First-principles data

Calculations on ScHfZr2N4 [R-3m, no. 166] with DFT (r2SCAN) yield a theoretical density of 8.15 g/cc, an energy relative to competing phases of 31 meV/atom, an energy of cohesion of 7.12 eV per atom and a DOS at the Fermi level of 0.29 per eV per atom.
With DFT (r2SCAN), we obtain for InGaPb2 [P2/c] a theoretical density of 9.14 g/cc and a DOS at the Fermi level of 0.44 per eV per atom.
With r²SCAN+rVV10, we obtain for ZrMoO5 [P4/n, no. 85] a theoretical density of 4.41 g/cc, an energy relative to competing phases of 88 meV/atom and an energy of cohesion of 6.49 eV per atom.
Calculations on Y8Si [P21/c] (no spin) with DFT (r2SCAN) yield a theoretical density of 4.33 g/cc, an energy of cohesion of 4.33 eV per atom and a DOS at the Fermi level of 1.774 per eV per atom.
With DFT (PBEsol), we obtain for TbCoGeH2 [P63/mmc, no. 194] a theoretical density of 8.58 g/cc and a DOS at the Fermi level of 0.70 per eV per atom.
With revTPSS, we obtain for HfAl4C4 [P-3m1, no. 164] a theoretical density of 5.29 g/cc and a DOS at the Fermi level of 0.14 per eV per atom.
With DFT (r2SCAN), we obtain for Mn3FeGe2 [Amm2, no. 38] a theoretical density of 7.30 g/cc, an energy relative to competing phases of 81 meV/atom, an energy of cohesion of 3.77 eV per atom and a DOS at the Fermi level of 0.43 per eV per atom.
Calculations on Nb3GaN [Cmcm, no. 63] with DFT (r2SCAN) yield a theoretical density of 8.29 g/cc, an energy relative to competing phases of 7 meV/atom, an energy of cohesion of 6.18 eV per atom and a DOS at the Fermi level of 0.45 per eV per atom.
Calculations on amorphous Ta56Au35Ti9 alloy with DFT (r2SCAN) (remark: a learned potential made the glass) yield a density (d) of 15.957 g/cc, an average coordination number of 12.23, a mean bond length of 2.940 Å and a formation energy per atom of 0.020 eV per atom.
Calculations on MnFeNiSi [F-43m, no. 216] with DFT (r2SCAN) yield a theoretical density of 7.36 g/cc, an energy relative to competing phases of 44 meV/atom, an energy of cohesion of 4.66 eV per atom and a DOS at the Fermi level of 0.30 per eV per atom.
With DFT (r2SCAN), we obtain for PdIn6 [P4/mmm, no. 123] (remark: elastically unstable) a theoretical density of 7.69 g/cc.
Calculations on a-Ge40Te31S29 with r²SCAN+rVV10 (remark: a learned potential made the glass) yield a density (d) of 4.435 g/cc, a Young's modulus E of 25.456 GPa, an average coordination number of 2.813, a mean bond length of 2.479 Å and a formation energy per atom of -0.085 eV per atom.